Computed values

compound & space group & theory & result \\
\hline
Zr3O & R-3c & DFT-HSE06 & unit cell volume (hexagonal axes) 428.0 Å³; number of atoms in the cell 24; volume per atom 17.83 Å³ \\
SrCr10O15 & Cmce & r²SCAN+U & cell volume 1090 Å³; number of atoms in the cell 104 \\